First-principles data

Calculations on Na3AgCl4 [I4/mmm] with r2SCAN yield a gap slope with pressure of -11.0 meV/GPa, a calculated gap slope with log volume of 0.35 eV, a calculated least direct gap slope with log volume of -2.54 eV and a hydrostatic bulk modulus of 32.0 GPa. Calculations on SrSnWO6 [P-31c] with r2SCAN yield a gap slope with pressure of 10.9 meV/GPa, a calculated gap slope with log volume of -0.92 eV, a calculated least direct gap slope with log volume of -1.22 eV and a hydrostatic bulk modulus of 84.1 GPa. With r²SCAN+U, we obtain for Mn3TeO8 [P1, no. 1] a gap slope with pressure of -7.3 meV/GPa, a calculated gap slope with log volume of 1.29 eV, a calculated least direct gap slope with log volume of 1.34 eV, a log moment slope with log volume of 0.34 and a hydrostatic bulk modulus of 176 GPa. Calculations on Rb2Pb2Ge2O7 [P-3m1, no. 164] with r2SCAN yield a gap slope with pressure of -32.3 meV/GPa, a calculated gap slope with log volume of 1.25 eV, a calculated least direct gap slope with log volume of 0.52 eV and a hydrostatic bulk modulus of 38.9 GPa. Calculations on Mg5Te4Se [P3m1, no. 156] with r²SCAN+rVV10 yield a gap slope with pressure of 37.4 meV/GPa, a calculated gap slope with log volume of -1.50 eV, a calculated least direct gap slope with log volume of -1.50 eV and a hydrostatic bulk modulus of 40.1 GPa. Calculations on BaAu2SnS4 [C222_1, no. 20] with r²SCAN+rVV10 yield a gap slope with pressure of -134 meV/GPa, a calculated gap slope with log volume of 4.62 eV, a calculated least direct gap slope with log volume of 3.39 eV and a hydrostatic bulk modulus of 34.4 GPa. With r²SCAN+rVV10, we obtain for KLaGeSe4 [P2_1, no. 4] a gap slope with pressure of -89.4 meV/GPa, a calculated gap slope with log volume of 2.03 eV, a calculated least direct gap slope with log volume of 1.02 eV and a hydrostatic bulk modulus of 22.7 GPa. Calculations on Co2FeF6 [P4_2/mnm, no. 136] with r²SCAN+U yield a gap slope with pressure of -7.9 meV/GPa, a calculated gap slope with log volume of 0.90 eV, a calculated least direct gap slope with log volume of 0.88 eV, a log moment slope with log volume of 0.06 and a hydrostatic bulk modulus of 114 GPa. Calculations on C13H12O3 [P2_1, no. 4] with r²SCAN+rVV10 yield a gap slope with pressure of -100 meV/GPa, a calculated gap slope with log volume of 1.15 eV, a calculated least direct gap slope with log volume of 0.87 eV and a hydrostatic bulk modulus of 11.4 GPa. With r²SCAN+U, we obtain for Ba2NiTe4O10Cl2 [P-1, no. 2] a gap slope with pressure of -28.4 meV/GPa, a calculated gap slope with log volume of 1.06 eV, a calculated least direct gap slope with log volume of 0.98 eV, a log moment slope with log volume of -0.03 and a hydrostatic bulk modulus of 37.4 GPa. Calculations on Cd2TeSe [I-42d, no. 122] with r²SCAN+rVV10 yield a gap slope with pressure of 56.4 meV/GPa, a calculated gap slope with log volume of -2.71 eV, a calculated least direct gap slope with log volume of -2.71 eV and a hydrostatic bulk modulus of 48.1 GPa. Calculations on AlPO4 (aluminum phosphate) [C2, no. 5] with r2SCAN yield a gap slope with pressure of 92.5 meV/GPa, a calculated gap slope with log volume of -0.99 eV, a calculated least direct gap slope with log volume of -0.89 eV and a hydrostatic bulk modulus of 10.7 GPa. As measured, AlPO4 (berlinite, P3121) has a bulk modulus of 29.3 GPa (298 K, adiabatic, constant electric field). With r²SCAN+rVV10, we obtain for Sn(PF6)F [P1, no. 1] a gap slope with pressure of -26.7 meV/GPa, a calculated gap slope with log volume of 0.63 eV, a calculated least direct gap slope with log volume of 0.67 eV and a hydrostatic bulk modulus of 23.4 GPa. With r²SCAN+rVV10, we obtain for Sr(HSeO3)2 [P-1] a gap slope with pressure of -9.2 meV/GPa, a calculated gap slope with log volume of 0.26 eV, a calculated least direct gap slope with log volume of -0.54 eV and a hydrostatic bulk modulus of 28.7 GPa. With r2SCAN, we obtain for CuMgP4O12 [C2/c] a gap slope with pressure of 7.5 meV/GPa, a calculated gap slope with log volume of -0.50 eV, a calculated least direct gap slope with log volume of -0.53 eV, a log moment slope with log volume of 0.07 and a hydrostatic bulk modulus of 66.6 GPa. With r2SCAN, we obtain for InGa2F9 [P321, no. 150] a gap slope with pressure of 55.0 meV/GPa, a calculated gap slope with log volume of -1.04 eV, a calculated least direct gap slope with log volume of -0.40 eV and a hydrostatic bulk modulus of 18.9 GPa.